compound; symmetry; system; method; remark; result
PdSb2O6; P-31m, trigonal; -; r2SCAN; -; Weiss constant θ -127 K
K4NiO4; C2/m; spins alternating (110) planes; r2SCAN; -; "highest spin moment of any atom 0.967 μ_B; relative energy E_rel (FM-initialized state taken as zero) 0.17 meV per Ni atom"
Ga3B2P3Sb2; R3m, rhombohedral; ε_biax = +1% in the (0001) plane, all other strains zero; r2SCAN; without LO-TO splitting; highest optical phonon frequency at Γ 671 cm-1
KHI2; P21/c, monoclinic; -; r²SCANh; -; V/N 38 Å³ per atom